Calculated properties

Calculations on P21/c Sr2B2O5(001) on P2/c GdTaO4(001) with r²SCAN+rVV10 with HSE06 band edges (remark: 4f levels left out) yield a valence band lineup (Sr₂B₂O₅ measured from GdTaO₄) of -0.0419 eV and a conduction band lineup (Sr₂B₂O₅ measured from GdTaO₄) of 0.523 eV.
With r²SCAN+rVV10 with HSE06 band edges, we obtain for a cubic ScF₃(110)/rock-salt CdO(100) junction a valence band lineup (ScF₃ measured from CdO) of -2.87 eV and a conduction band lineup (ScF₃ measured from CdO) of 5.05 eV.
Calculations on a tetragonal AlInAs₂(112) [zincblende (110)]/tetragonal InGaAs₂(100) [zincblende (110)] junction, lattice match 4 with r²SCAN+rVV10 with dielectric-dependent hybrid r²SCAN band edges (remark: not checked against measurements) yield a valence band lineup (AlInAs₂ measured from InGaAs₂) of -0.33 eV and a conduction band lineup (AlInAs₂ measured from InGaAs₂) of 0.67 eV.
Calculations on a tetragonal AlGaAs₂(112) [zincblende (110)]/tetragonal CdSiAs₂(110) junction, lattice match 3 with r²SCAN+rVV10 (remark: not checked against measurements) yield a valence band lineup (AlGaAs₂ measured from CdSiAs₂) of -0.08 eV and a conduction band lineup (AlGaAs₂ measured from CdSiAs₂) of 0.18 eV.
With r²SCAN+rVV10 with HSE06 band edges, we obtain for F-43m CdSe(110) on Fm-3m PbSe(110), fit 3 a valence band lineup (CdSe measured from PbSe) of -1.02 eV and a conduction band lineup (CdSe measured from PbSe) of 0.0622 eV.
Calculations on a monoclinic Cu₂SiS₃(010)/cubic GaSb(110) junction with r²SCAN+rVV10 with HSE06 band edges yield a valence band lineup (Cu₂SiS₃ measured from GaSb) of -0.75 eV and a conduction band lineup (Cu₂SiS₃ measured from GaSb) of 1.14 eV.
Calculations on I-4 Cu2ZnGeTe4(100) on F-43m VFeSb(110) with r²SCAN+rVV10 with HSE06 band edges yield a valence band lineup (Cu₂ZnGeTe₄ measured from VFeSb) of 0.62 eV and a conduction band lineup (Cu₂ZnGeTe₄ measured from VFeSb) of -0.43 eV.
Calculations on a rhombohedral MoS₂(0001)/tetragonal LaOF(101) junction with r²SCAN+rVV10 with HSE06 band edges yield a valence band lineup (MoS₂ measured from LaOF) of 1.21 eV and a conduction band lineup (MoS₂ measured from LaOF) of -3.78 eV.
With r²SCAN+rVV10 with HSE06 band edges, we obtain for a cubic Na₂S(111)/cubic InP(110) junction a valence band lineup (Na₂S measured from InP) of -1.34 eV and a conduction band lineup (Na₂S measured from InP) of 0.859 eV.
With r²SCAN+rVV10 with HSE06 band edges, we obtain for a monoclinic YTaO₄(001)/monoclinic Bi₂O₃(010) junction a valence band lineup (YTaO₄ measured from Bi₂O₃) of -1.24 eV.
Calculations on a hexagonal AlN(101̄0)/monoclinic ScTaO₄(110) junction, lattice match 2 with r²SCAN+rVV10 with HSE06 band edges yield a valence band lineup (AlN measured from ScTaO₄) of 1.06 eV and a conduction band lineup (AlN measured from ScTaO₄) of 0.916 eV.
Calculations on a cubic SrTiO₃(110)/cubic Cu₃NbSe₄(110) junction, lattice match 2 with r²SCAN+rVV10 with HSE06 band edges yield a valence band lineup (SrTiO₃ measured from Cu₃NbSe₄) of -1.99 eV and a conduction band lineup (SrTiO₃ measured from Cu₃NbSe₄) of -0.805 eV.
With r²SCAN+rVV10 with HSE06 band edges, we obtain for a rhombohedral Ca₂AsI(101̄4)/hexagonal BaAgSb(112̄0) junction a valence band lineup (Ca₂AsI measured from BaAgSb) of -1.15 eV and a conduction band lineup (Ca₂AsI measured from BaAgSb) of 0.59 eV.
With r²SCAN+rVV10 with HSE06 band edges, we obtain for Cmc21 Bi2GeO5(100) on F-43m AlP(100) a valence band lineup (Bi₂GeO₅ measured from AlP) of -0.997 eV and a conduction band lineup (Bi₂GeO₅ measured from AlP) of 0.270 eV.
Calculations on a cubic ZnAl₂O₄(110)/cubic CoAl₂O₄(110) junction with r²SCAN+rVV10 with HSE06 band edges yield a valence band lineup (ZnAl₂O₄ measured from CoAl₂O₄) of -1.29 eV and a conduction band lineup (ZnAl₂O₄ measured from CoAl₂O₄) of -0.342 eV.
With r²SCAN+rVV10 with HSE06 band edges, we obtain for a tetragonal K₂MgH₄(001)/cubic BaSnO₃(100) junction, lattice match 3 a valence band lineup (K₂MgH₄ measured from BaSnO₃) of -0.424 eV and a conduction band lineup (K₂MgH₄ measured from BaSnO₃) of 1.60 eV.
With r²SCAN+rVV10, we obtain for a tetragonal AlInP₂(100) [zincblende (110)]/tetragonal AgInS₂(110) junction (remark: not checked against measurements) a valence band lineup (AlInP₂ measured from AgInS₂) of 0.20 eV and a conduction band lineup (AlInP₂ measured from AgInS₂) of 1.21 eV.
Calculations on a zinc-blende AlSb(111)A/cubic InP(111)B junction, lattice match 4 with r²SCAN+rVV10 with HSE06 band edges (remark: not checked against measurements) yield a valence band lineup (AlSb measured from InP) of 0.76 eV and a conduction band lineup (AlSb measured from InP) of 0.93 eV.
Calculations on an orthorhombic YF₃(101)/tetragonal TeO₂(110) junction with r²SCAN+rVV10 with HSE06 band edges yield a valence band lineup (YF₃ measured from TeO₂) of -3.83 eV and a conduction band lineup (YF₃ measured from TeO₂) of 2.35 eV.
Calculations on a hexagonal BeO(101̄0)/tetragonal MgH₂(101) junction with r²SCAN+rVV10 with HSE06 band edges yield a valence band lineup (BeO measured from MgH₂) of -1.82 eV and a conduction band lineup (BeO measured from MgH₂) of 2.90 eV.
With r²SCAN+rVV10 with HSE06 band edges, we obtain for Pmn21 Ag3PS4(100) on I4/mmm Ca4Sb2O(001) a valence band lineup (Ag₃PS₄ measured from Ca₄Sb₂O) of -2.17 eV and a conduction band lineup (Ag₃PS₄ measured from Ca₄Sb₂O) of -1.24 eV.
Calculations on an ilmenite-type CaSnO₃(0001)/hexagonal BeO(0001)A junction with r²SCAN+rVV10 with HSE06 band edges yield a valence band lineup (CaSnO₃ measured from BeO) of -1.60 eV and a conduction band lineup (CaSnO₃ measured from BeO) of -6.39 eV.
Calculations on Pnnm RuAs2(010) on R-3m KTbS2(0001) with r²SCAN+rVV10 with HSE06 band edges (remark: 4f levels left out) yield a valence band lineup (RuAs₂ measured from KTbS₂) of -0.66 eV and a conduction band lineup (RuAs₂ measured from KTbS₂) of -2.80 eV.
With r²SCAN+rVV10 with HSE06 band edges, we obtain for a β-PbF₂(110)/cubic KZnF₃(110) junction a valence band lineup (PbF₂ measured from KZnF₃) of 0.49 eV.